compound  space group  system  functional  result
Ba₈SrAg₂  C2/m  -  r²SCAN  V_zz(Sr) -4.15 ×10²¹ V/m²; strontium electric field gradient (EFG) asymmetry parameter 0.37; unsigned quadrupole coupling constant (QCC) of Sr 30.6 MHz; highest ν_NQR(Sr) 5.05 MHz; V_zz(Ag) -6.52 ×10²¹ V/m²; silver electric field gradient (EFG) asymmetry parameter 0.04
Ta6O  C2/m  -2.4% biaxial strain in the (001) plane  PBEsol  lowest zone-center optical phonon frequency (negative if imaginary) 87.55 1/cm